Computed values

With r2SCAN, we obtain for the Ba-Pt-Zn compound BaPtZn₂ (space group R3̄m) a unit cell volume (hexagonal axes, 12 atoms) of 285.8 Å³. Calculations on SrGaSi (strontium gallium silicide) (space group P6̄m2) with HISS+SOC yield a unit cell volume (3 atoms) of 71.32 Å³. With LDA, we obtain for In₄AsSb₂P (space group Pm) a unit cell volume of 236.1 Å³ and a number of atoms in the cell of 8. With r2SCAN, we obtain for the Ca-Y compound CaY₃ (space group P6̄m2) a unit cell volume (Z = 1) of 141.6 Å³ and a volume per atom of 35.40 Å³. Calculations on AuAg3 (space group P-6m2) with MACE-MPA-0 (machine-learned potential) yield a unit cell volume (Z = 1) of 71.93 Å³. With PW91, we obtain for NbWGeSi3 (space group Amm2) a unit cell volume of 177.1 Å³, a number of atoms in the cell of 12 and a volume per atom of 14.76 Å³. Calculations on CrGe (chromium monogermanide) (space group P2₁3) with MS-PBEl yield a unit cell volume of 109.8 Å³ and a number of formula units Z of 4. With HSE06, we obtain for pyrochlore lanthanum zirconate a unit cell volume (88 atoms) of 1254 Å³. Calculations on Al5P4Sb (space group Imm2) with PBE yield a unit cell volume (20 atoms) of 449.0 Å³. With PBEsol, we obtain for Rh (space group P63/mmc) a unit cell volume (4 atoms) of 54.11 Å³ and a volume per atom of 13.53 Å³. With r2SCAN, we obtain for the Ca-Ir-Ga compound Ca₄IrGa₁₂ (space group Im3̄m) a unit cell volume (34 atoms) of 650.4 Å³. Calculations on the Tm-Ni-Zn-In compound Tm₂Ni₄ZnIn (space group Pmm2) with PBEsol yield a unit cell volume (8 atoms) of 127.4 Å³ and a volume per atom of 15.93 Å³. Calculations on Ti₃PtSi₄ (titanium platinum silicide) (space group Pm) with PET-OMat-S (machine-learned potential) yield a unit cell volume (Z = 1) of 119.8 Å³. Calculations on LaAu3As2 (space group P-1) with PBEsol yield a unit cell volume (12 atoms) of 249.9 Å³. Calculations on olivine lithium iron arsenate (space group Pnma) with r²SCAN+U yield a unit cell volume of 313.6 Å³ and a number of formula units Z of 4. Calculations on Fe2W2MoO12 (space group Pbcn) with r²SCAN+U yield a unit cell volume (Z = 4) of 1137 Å³ and a volume per atom of 16.72 Å³. With SevenNet-0 (machine-learned potential), we obtain for KBiF₆ (potassium hexafluorobismuthate) (space group P4₂/mcm) a unit cell volume (16 atoms) of 302.1 Å³. Calculations on GdMnO3 (space group Pnma) with optB88-vdW yield a unit cell volume (Z = 4) of 230.6 Å³. With SOGGA11, we obtain for the Pd-Al-Sn compound Pd₃Al₂Sn₃ (space group R3̄m) a unit cell volume (hexagonal axes) of 470.3 Å³ and a number of formula units Z of 3. Calculations on Ru₂TiGe (ruthenium titanium germanide) (space group Fm3̄m) with revPBE yield a unit cell volume (Z = 4) of 227.7 Å³. Calculations on Ti4Se5S3 (space group Pm) with r²SCAN+rVV10 yield a unit cell volume (12 atoms) of 256.7 Å³. Calculations on Cd₅S₂Se₃ (space group R3m) with PET-MAD-S 1.6+D3(BJ) (machine-learned potential) yield a unit cell volume (hexagonal axes, 30 atoms) of 808.1 Å³. With rev-vdW-DF2, we obtain for HfSn4S7Se3 (space group P3m1) a unit cell volume (15 atoms) of 356.2 Å³. Calculations on the Hf-Fe-Ni compound Hf₃Fe₂Ni (space group P4/mmm) with vdW-DF3-opt1 yield a unit cell volume of 90.16 Å³, a number of atoms in the cell of 6 and a volume per atom of 15.03 Å³. Calculations on Mn₄Rh₃Te₄ (manganese rhodium telluride) (space group P4̄3m) with r2SCAN yield a unit cell volume of 224.7 Å³ and a number of atoms in the cell of 11. Calculations on GePTe3 (space group R-3) with vdW-DF3-opt2 yield a unit cell volume (hexagonal axes) of 857.6 Å³ and a number of formula units Z of 6. Calculations on NaMn₄O₈ (sodium manganese oxide) (space group F4̄3m) with r2SCAN yield a unit cell volume (52 atoms) of 555.9 Å³. Calculations on FeTi3S6 (space group P-31c) with r2SCAN yield a unit cell volume (20 atoms) of 351.8 Å³. With r²SCAN+U, we obtain for Y2Mo2O7 (space group I41/a) a unit cell volume (Z = 4) of 546.0 Å³ and a volume per atom of 12.41 Å³. With PBEsol, we obtain for SrLaNS (space group R3m) a unit cell volume (hexagonal axes) of 262.0 Å³ and a number of formula units Z of 3. With PBE, we obtain for AgGdS2 (space group R-3m) a unit cell volume (hexagonal axes, 12 atoms) of 262.7 Å³. With r²SCAN+U, we obtain for Fe₂MoO₆ (iron molybdenum oxide) (space group Aea2) a unit cell volume of 464.0 Å³ and a number of formula units Z of 4.